compound, space group, case, method, remark, result
orthorhombic ZrGeO4, No. 20, -, rigid-ion Morse (force field), -, lowest zone-centre optic mode frequency (negative when imaginary) 33.20 1/cm
perovskite BiRhO3, -, -, DFT-r2SCAN, -, "density of states effective mass for electrons 3.5 m_0; effective density of states at the conduction band edge at room temperature 1.6e+20 per cm³; energy separation between the two lowest conduction bands 0.00 eV; hole effective mass 1.8 m_0; m*_DOS,h 4.6 m_0; Nv at room temperature 2.5e+20 per cm³"
orthorhombic ScRuRhIn, No. 47, -, DFT-r2SCAN, -, incompressibility 167 GPa
monoclinic SbAsO4, No. 11, "(001)-oriented surface, terminated by Sb over 2 O, from the bulk band edges", r2SCAN+rVV10, -, surface ionization potential (IP) 6.52 eV
orthorhombic LaScO3, -, -, DFT-r2SCAN, -, formation enthalpy -3.83 eV/atom
AgTe2, Pa-3, -, DFT-r2SCAN, -, G-modulus 16 GPa; elastic modulus 42 GPa
trigonal Ta3CrAl2C2, No. 156, -, DFT-r2SCAN, -, saturation magnetic polarisation Js 0.24 T; spin polarization P at the Fermi energy -1 %
β-SnSe, No. 63, electron carriers, HSE06 with spin–orbit coupling, -, thermoelectric power at room temperature and a carrier density of 1e+18 cm⁻³ -378 μV/K; thermoelectric power at room temperature and a carrier density of 1e+19 cm⁻³ -188 μV/K; thermoelectric power at room temperature and a carrier density of 1e+20 cm⁻³ -57 μV/K
La2NiAu3, Pmm2, -, DFT-r2SCAN, elastically unstable, density ρ 11 g/cm³
tetragonal Fe8GaSn5Ge2, No. 139, -, DFT-PBEsol, -, atomic volume 13.5 Å^3/atom
hexagonal LuCuSi, No. 186, "ε_biax = +3% in the (0001) plane, all other strains zero", DFT-HSE06, -, lowest zone-centre optic mode frequency (negative when imaginary) 90.94 1/cm
NaInWF6, P-31c, -, r2SCAN+U, -, Bader volume averaged over Na sites 8.4 Å³; Bader volume averaged over In sites 31.2 Å³; Bader volume averaged over W sites 11.3 Å³; Bader volume averaged over F sites 17.5 Å³